DFT results

tetragonal CuInSe2(103) on top of tetragonal AgGaS2(103); HSE06 (remark: not checked against measurements); VBO (CuInSe2 − AgGaS2): 0.78 eV; CBO (CuInSe2 − AgGaS2): -0.76 eV
hexagonal GaN(11-20) on top of orthorhombic Ta3N5(110); r2SCAN+rVV10 with HSE06 band edges; VBO (GaN − Ta3N5): 0.18 eV; CBO (GaN − Ta3N5): 1.15 eV
trigonal Se(10-10) on top of orthorhombic BiNbO4(110); r2SCAN+rVV10 with HSE06 band edges; VBO (Se − BiNbO4): 2.38 eV; CBO (Se − BiNbO4): -0.188 eV
hexagonal CdSe(10-10) on top of cubic SrSe(100); r2SCAN+rVV10 with HSE06 band edges; VBO (CdSe − SrSe): 0.24 eV; CBO (CdSe − SrSe): -1.24 eV
cubic AlP(110) on top of monoclinic GdTaO4(001); r2SCAN+rVV10 with HSE06 band edges (remark: 4f levels left out); VBO (AlP − GdTaO4): 3.23 eV; CBO (AlP − GdTaO4): -0.103 eV
cubic InP(110) on top of cubic CdS(110); r2SCAN+rVV10 with HSE06 band edges; VBO (InP − CdS): 0.88 eV [experimental value: the interface of InP with CdS: valence band offset 0.77 eV (in size, (100) face, crystalline CdS on InP(100), photoemission)]
tetragonal CuGaSe2(110) on top of cubic YNiSb(110); r2SCAN+rVV10 with HSE06 band edges; VBO (CuGaSe2 − YNiSb): -0.59 eV; CBO (CuGaSe2 − YNiSb): 0.38 eV
P63/mmc Al5C3N(0001) on Pn-3m Cu2O(111); r2SCAN+rVV10 with HSE06 band edges; VBO (Al5C3N − Cu2O): -0.262 eV; CBO (Al5C3N − Cu2O): 0.0864 eV
cubic Ca2Ta2O7(100) on top of cubic RbCl(100); r2SCAN+rVV10 with HSE06 band edges; VBO (Ca2Ta2O7 − RbCl): 0.53 eV; CBO (Ca2Ta2O7 − RbCl): -2.05 eV
tetragonal InGaAs2(112) [zincblende (110)] on top of tetragonal CdGeAs2(110), lattice match 3; r2SCAN+rVV10 with HSE06 band edges (remark: not checked against measurements); VBO (InGaAs2 − CdGeAs2): 0.03 eV; CBO (InGaAs2 − CdGeAs2): 0.14 eV
cubic AlAs(110) on top of trigonal MgO2H2(0001); r2SCAN+rVV10 with HSE06 band edges; VBO (AlAs − MgO2H2): -0.0514 eV; CBO (AlAs − MgO2H2): -4.61 eV
hexagonal WS2(0001) on top of cubic PbS(111); r2SCAN+rVV10 with HSE06 band edges; VBO (WS2 − PbS): -1.18 eV